{"formula": "Ge₃₉Se₃₁Ga₃₀ glass", "xc": "r2SCAN+rVV10", "remark": "a learned potential made the glass", "vibrational entropy at 300 K [k_B per atom]": 4.40, "zero-point energy [meV/atom]": 29.4}
{"formula": "glassy Mo₅₆Fe₂₇Zr₁₁W₆", "xc": "r²SCAN", "remark": "a learned potential made the glass; some cells are partly ordered", "vibrational entropy at 300 K [k_B per atom]": 4.10, "zero-point energy [meV/atom]": 30.2}
{"formula": "amorphous Fe78B14Hf8", "xc": "r²SCAN", "remark": "a learned potential made the glass", "vibrational entropy at 300 K [k_B per atom]": 3.26, "zero-point energy [meV/atom]": 44.2}
{"formula": "ZrO₂-HfO₂-La₂O₃ glass (molar ratio 64.6:32.8:2.6)", "xc": "r2SCAN+rVV10", "remark": "a learned potential made the glass", "vibrational entropy at 300 K [k_B per atom]": 2.37, "zero-point energy [meV/atom]": 67.1}
{"formula": "(B₂O₃)₀.₇₁(BaO)₀.₂(Al₂O₃)₀.₀₉ glass", "xc": "r2SCAN+rVV10", "remark": "a learned potential made the glass", "vibrational entropy at 300 K [k_B per atom]": 1.79, "zero-point energy [meV/atom]": 119}
{"formula": "(Si₃N₄)₀.₆₂₅(AlN)₀.₃₇₅ glass", "xc": "r2SCAN+rVV10", "remark": "a learned potential made the glass", "vibrational entropy at 300 K [k_B per atom]": 1.20, "zero-point energy [meV/atom]": 110}
{"formula": "amorphous Si67P20Zr13 oxide", "xc": "r2SCAN+rVV10", "remark": "a learned potential made the glass", "vibrational entropy at 300 K [k_B per atom]": 1.80, "zero-point energy [meV/atom]": 101}
{"formula": "amorphous Si36N28C20H16 at 2.019 g/cm³", "xc": "r2SCAN+rVV10", "remark": "a learned potential made the glass", "vibrational entropy at 300 K [k_B per atom]": 1.189, "zero-point energy [meV/atom]": 135}
{"formula": "glassy W₅₇Ti₃₅Zn₈", "xc": "r²SCAN", "remark": "a learned potential made the glass; some cells are partly ordered", "vibrational entropy at 300 K [k_B per atom]": 4.20, "zero-point energy [meV/atom]": 30.1}
{"formula": "amorphous Ge35As17Te48", "xc": "r2SCAN+rVV10", "remark": "a learned potential made the glass", "vibrational entropy at 300 K [k_B per atom]": 5.33, "zero-point energy [meV/atom]": 22.5}
{"formula": "Si₀.₈₈H₀.₁₂ glass (mass density 2.167 g cm⁻³)", "xc": "r2SCAN+rVV10", "remark": "a learned potential made the glass", "vibrational entropy at 300 K [k_B per atom]": 2.30, "zero-point energy [meV/atom]": 75.4}
{"formula": "amorphous B53P26Si21 oxide", "xc": "r2SCAN+rVV10", "remark": "a learned potential made the glass", "vibrational entropy at 300 K [k_B per atom]": 1.61, "zero-point energy [meV/atom]": 118}
{"formula": "amorphous Al61P17B14Si8 oxide", "xc": "r2SCAN+rVV10", "remark": "a learned potential made the glass", "vibrational entropy at 300 K [k_B per atom]": 1.56, "zero-point energy [meV/atom]": 102}
{"formula": "Ge₃₉S₃₈Sb₂₃ glass", "xc": "r2SCAN+rVV10", "remark": "a learned potential made the glass", "vibrational entropy at 300 K [k_B per atom]": 4.33, "zero-point energy [meV/atom]": 32.5}
{"formula": "ZnO-GeO₂-SnO₂ glass (molar ratio 54:30:16)", "xc": "r2SCAN+rVV10", "remark": "a learned potential made the glass", "vibrational entropy at 300 K [k_B per atom]": 2.53, "zero-point energy [meV/atom]": 67.5}
{"formula": "C₅₃H₁₉Si₁₉O₉ glass (mass density 2.348 g cm⁻³)", "xc": "r2SCAN+rVV10", "remark": "a learned potential made the glass", "vibrational entropy at 300 K [k_B per atom]": 0.983, "zero-point energy [meV/atom]": 162}
{"formula": "glassy Ni₆₀Nb₃₁Mo₉", "xc": "r²SCAN", "remark": "a learned potential made the glass", "vibrational entropy at 300 K [k_B per atom]": 3.85, "zero-point energy [meV/atom]": 33.3}
{"formula": "As₁₀Se₉₀ glass", "xc": "r2SCAN+rVV10", "remark": "a learned potential made the glass", "vibrational entropy at 300 K [k_B per atom]": 5.35, "zero-point energy [meV/atom]": 24.4}
{"formula": "glassy Fe₇₈P₂₂", "xc": "r²SCAN", "remark": "a learned potential made the glass", "vibrational entropy at 300 K [k_B per atom]": 3.38, "zero-point energy [meV/atom]": 40.4}
{"formula": "SiO₂-B₂O₃-ZnO glass (molar ratio 72:14.3:13.7)", "xc": "r2SCAN+rVV10", "remark": "a learned potential made the glass; the cells have voids", "vibrational entropy at 300 K [k_B per atom]": 1.82, "zero-point energy [meV/atom]": 107}
{"formula": "amorphous Si71Ca29 oxide", "xc": "r2SCAN+rVV10", "remark": "a learned potential made the glass", "vibrational entropy at 300 K [k_B per atom]": 1.94, "zero-point energy [meV/atom]": 93.7}
{"formula": "amorphous Hf79Zr15Ba6 oxide", "xc": "r2SCAN+rVV10", "remark": "a learned potential made the glass", "vibrational entropy at 300 K [k_B per atom]": 2.50, "zero-point energy [meV/atom]": 66.2}
{"formula": "Si₀.₉H₀.₁ glass (mass density 2.199 g cm⁻³)", "xc": "r2SCAN+rVV10", "remark": "a learned potential made the glass", "vibrational entropy at 300 K [k_B per atom]": 2.35, "zero-point energy [meV/atom]": 72.4}
{"formula": "HfO₂-Al₂O₃-Sc₂O₃ glass (molar ratio 54:24.1:21.9)", "xc": "r2SCAN+rVV10", "remark": "a learned potential made the glass", "vibrational entropy at 300 K [k_B per atom]": 2.09, "zero-point energy [meV/atom]": 75.1}